First-principles data

TlPb3 (Fm-3m) by GGA-PBE => volume of the unit cell (16 atoms) 511.4 Å³, volume per atom 31.96 Å³
Zn3Ni (I4/mmm) by GGA-PBEsol => volume of the conventional unit cell (8 atoms) 99.49 Å³, volume per atom 12.44 Å³